Calculated properties

calcium nitride bromide (space group #166), T/K = 300 by r²SCAN -> cubic forces at classical thermal displacements percent of harmonic 15, four phonon percent of heat carrying phonons scattering 8, tunnelling percent of conductivity 3
magnesium tin nitride (space group #33), T/K = 300 by r²SCAN -> cubic forces at classical thermal displacements percent of harmonic 15, four phonon percent of heat carrying phonons scattering 3, tunnelling percent of conductivity 0.00
tetragonal scheelite bismuth vanadate, T/K = 300 by r²SCAN -> cubic forces at classical thermal displacements percent of harmonic 15, four phonon percent of heat carrying phonons scattering 21, tunnelling percent of conductivity 39
Rb2ThF6 (space group #189), T/K = 300 by r²SCAN -> cubic forces at classical thermal displacements percent of harmonic 20, four phonon percent of heat carrying phonons scattering 15, tunnelling percent of conductivity 11
chalcopyrite-ordered In0.5Ga0.5As, T/K = 300 by r2SCAN+rVV10 -> cubic forces at classical thermal displacements percent of harmonic 17, four phonon percent of heat carrying phonons scattering 10, tunnelling percent of conductivity 1
neodymium(III) telluride (space group #62), T/K = 600 by r2SCAN+rVV10 -> cubic forces at classical thermal displacements percent of harmonic 25, four phonon percent of heat carrying phonons scattering 14, tunnelling percent of conductivity 22
BaP2O6 (space group P212121), at 600 K by r²SCAN -> cubic forces at classical thermal displacements percent of harmonic 19, four phonon percent of heat carrying phonons scattering 23, tunnelling percent of conductivity 34
tetragonal yttrium dicarbide, T/K = 600 by r²SCAN -> cubic forces at classical thermal displacements percent of harmonic 26, four phonon percent of heat carrying phonons scattering 41, tunnelling percent of conductivity 1
CdI2-type vanadium(II) chloride (space group #164), T/K = 300 by r2SCAN+U+rVV10 -> cubic forces at classical thermal displacements percent of harmonic 20, four phonon percent of heat carrying phonons scattering 15, tunnelling percent of conductivity 0.00
Mg5SeS4 (space group I4/mmm), at 300 K by r²SCAN -> cubic forces at classical thermal displacements percent of harmonic 19, four phonon percent of heat carrying phonons scattering 14, tunnelling percent of conductivity 6
Mn2In2O7 (space group Fd-3m), at 300 K by r2SCAN+U -> cubic forces at classical thermal displacements percent of harmonic 13, four phonon percent of heat carrying phonons scattering 19, tunnelling percent of conductivity 25
Sr2GeAsN (space group #11), T/K = 300 by r²SCAN -> cubic forces at classical thermal displacements percent of harmonic 18, four phonon percent of heat carrying phonons scattering 11, tunnelling percent of conductivity 6